Computed values

ordered TiSSe$_{0.5}$Te$_{0.5}$ (P3m1) by HISS+SOC -> calculated band gap 0.00 eV
I$_6$PuSc$_2$ (C2/m) by r²SCAN+rVV10 -> nearest neighbours (Sc–I) 2.89 Å, nearest neighbours (Pu–I) 3.14 Å
GdScO3 (Imma), 155Gd Mössbauer spectrum by r²SCAN -> isomer shift against a source in SmPd3 (Gd) 0.55 mm/s, quadrupole coupling (Gd) -8.82 mm/s, field gradient Vzz (Gd) -20.0 ×10²¹ V/m², field gradient's asymmetry (Gd) 0.63
triclinic C₉H₁₄EuN₃O₁₀S₃ (#2) by r²SCAN+rVV10 -> net magnetic moment 0.15 μB per atom
Bi$_4$La$_3$Y (Cmmm) by r²SCAN -> volume 35.6 Å³ per atom
N$_2$Se$_2$Sr$_5$ (C2/m) by r²SCAN+rVV10 -> rms displacement along one axis at 0 K (Sr) 0.044 Å, rms displacement along one axis at 0 K (N) 0.066 Å, rms displacement along one axis at 0 K (Se) 0.045 Å
Br$_5$K$_2$Tl$_3$ (C2/m) by r²SCAN+rVV10 -> mean Bader basin volume (K) 22.4 Å³, mean Bader basin volume (Tl) 33.5 Å³, mean Bader basin volume (Br) 41.2 Å³
Bi$_{10}$Mo$_3$O$_{24}$ (C2), interstitial hydrogen, in the growth environment that most promotes this defect by r²SCAN with HSE06 band edges -> formation energy with Fermi level in mid gap 0.02 eV
LuCoAl2 (Cmcm) by r²SCAN-L -> density of states within about 0.2 eV of the Fermi level 0.651 states/eV per atom
CrGeV$_6$ (Amm2) by r²SCAN -> volume 13.0 Å³ per atom
BiSb$_3$Te$_6$ (Cm), missing bismuth atom, in the growth environment that most promotes this defect by r²SCAN+rVV10 with HSE06 band edges -> formation energy with Fermi level in mid gap 0.22 eV
K2SnSe3 (P-1) by r²SCAN+rVV10 -> energy above hull 8 meV/atom, cohesive energy 3.28 eV/atom, density 3.69 g/cm³, formation energy with spin-orbit coupling -1.043 eV/atom [experimental value: density 3.53 g/cm³ (triclinic, single crystal, calculated from X-ray cell)]